Calculated properties

Ba4As2Se (Fd-3m), calculated at 300 K / r2SCAN+rVV10 / lattice thermal conductivity: 1.8 W/(m K) / isotopically pure lattice thermal conductivity: 1.8 W/(m K) / lattice thermal conductivity in 100 nm grains: 1.4 W/(m K) / lattice thermal diffusivity: 2.0 mm²/s / isochoric heat capacity: 0.90 MJ/(m³ K) / heat capacity weighted anharmonic linewidth percent of frequency: 1.4
Be2SnGeP4 (I-4), at 300 K / r2SCAN / lattice thermal conductivity: 40 W/(m K) / isotopically pure lattice thermal conductivity: 47 W/(m K) / lattice thermal conductivity in 100 nm grains: 11 W/(m K) / lattice thermal diffusivity: 22 mm²/s / isochoric heat capacity: 1.78 MJ/(m³ K) / heat capacity weighted anharmonic linewidth percent of frequency: 0.26
Mg2Pt3O8 (C2/m), calculated at 600 K / r2SCAN / lattice thermal conductivity (a): 5.4 W/(m K) / lattice thermal conductivity (b): 14 W/(m K) / lattice thermal conductivity (c): 18 W/(m K)
TaO(AsO4) (P4/n), calculated at 300 K / r2SCAN / lattice thermal conductivity (a): 11 W/(m K) / lattice thermal conductivity (b): 11 W/(m K) / lattice thermal conductivity (c): 9.4 W/(m K)
leiteite (ZnAs2O4), calculated at 300 K / r2SCAN+rVV10 / lattice thermal conductivity: 3.4 W/(m K) / isotopically pure lattice thermal conductivity: 3.4 W/(m K) / lattice thermal conductivity in 100 nm grains: 2.5 W/(m K) / lattice thermal diffusivity: 1.5 mm²/s / isochoric heat capacity: 2.26 MJ/(m³ K) / heat capacity weighted anharmonic linewidth percent of frequency: 2.0
Rb2MnCl6 (Fm-3m), calculated at 300 K / r2SCAN+U+rVV10 / lattice thermal conductivity: 1.1 W/(m K) / isotopically pure lattice thermal conductivity: 1.1 W/(m K) / lattice thermal conductivity in 100 nm grains: 0.91 W/(m K) / lattice thermal diffusivity: 0.70 mm²/s / isochoric heat capacity: 1.51 MJ/(m³ K) / heat capacity weighted anharmonic linewidth percent of frequency: 4.1
ZnMnO(PO4) (C2/c), calculated at 300 K / r2SCAN+U / lattice thermal conductivity (a): 2.2 W/(m K) / lattice thermal conductivity (b): 1.4 W/(m K) / lattice thermal conductivity (c): 2.1 W/(m K)
Ba3AlS4Br (Pnma), calculated at 600 K / r2SCAN+rVV10 / lattice thermal conductivity (a): 0.50 W/(m K) / lattice thermal conductivity (b): 0.59 W/(m K) / lattice thermal conductivity (c): 0.52 W/(m K)
Ta2Ni3S8 (Pbam), calculated at 600 K / r2SCAN / lattice thermal conductivity (a): 3.3 W/(m K) / lattice thermal conductivity (b): 2.3 W/(m K) / lattice thermal conductivity (c): 17 W/(m K)
C40 NbSi2 (P6_222), calculated at 600 K / r2SCAN (remark: metallic, and in good metals electrons carry most of the heat; by r2SCAN, their part is 24 W/(m K) at 300 K; the lattice part leaves out scattering by electrons, so may be too high) / lattice thermal conductivity (a): 10 W/(m K) / lattice thermal conductivity (b): 10 W/(m K) / lattice thermal conductivity (c): 12 W/(m K)
MnZrS3 (P2_1/m), calculated at 600 K / r2SCAN / lattice thermal conductivity: 2.0 W/(m K) / isotopically pure lattice thermal conductivity: 2.0 W/(m K) / lattice thermal conductivity in 100 nm grains: 1.7 W/(m K) / lattice thermal diffusivity: 0.95 mm²/s / isochoric heat capacity: 2.15 MJ/(m³ K) / heat capacity weighted anharmonic linewidth percent of frequency: 4.9
SrCaTi2Ge2O10 (P21), at 600 K / r2SCAN / lattice thermal conductivity: 2.2 W/(m K) / isotopically pure lattice thermal conductivity: 2.2 W/(m K) / lattice thermal conductivity in 100 nm grains: 2.0 W/(m K) / lattice thermal diffusivity: 0.71 mm²/s / isochoric heat capacity: 3.06 MJ/(m³ K) / heat capacity weighted anharmonic linewidth percent of frequency: 6.1
Cu2GeSe3 (Cc), at 300 K / r2SCAN / lattice thermal conductivity: 4.5 W/(m K) / isotopically pure lattice thermal conductivity: 4.5 W/(m K) / lattice thermal conductivity in 100 nm grains: 2.1 W/(m K) / lattice thermal diffusivity: 2.5 mm²/s / isochoric heat capacity: 1.83 MJ/(m³ K) / heat capacity weighted anharmonic linewidth percent of frequency: 3.1; vs measured: Cu2GeSe3 (Imm2): thermal conductivity 2.4 W/(m K) (polycrystal, 298 K)
In2TeS4 (I4/m), calculated at 300 K / r2SCAN+rVV10 / lattice thermal conductivity: 4.1 W/(m K) / isotopically pure lattice thermal conductivity: 4.1 W/(m K) / lattice thermal conductivity in 100 nm grains: 2.5 W/(m K) / lattice thermal diffusivity: 2.7 mm²/s / isochoric heat capacity: 1.50 MJ/(m³ K) / heat capacity weighted anharmonic linewidth percent of frequency: 2.9
Rb2WS4 (Pnma), calculated at 300 K / r2SCAN+rVV10 / lattice thermal conductivity (a): 0.40 W/(m K) / lattice thermal conductivity (b): 0.52 W/(m K) / lattice thermal conductivity (c): 0.34 W/(m K)
Ge2B2O5 (P1), calculated at 600 K / r2SCAN / lattice thermal conductivity: 1.7 W/(m K) / isotopically pure lattice thermal conductivity: 1.7 W/(m K) / lattice thermal conductivity in 100 nm grains: 1.4 W/(m K) / lattice thermal diffusivity: 0.58 mm²/s / isochoric heat capacity: 2.88 MJ/(m³ K) / heat capacity weighted anharmonic linewidth percent of frequency: 4.9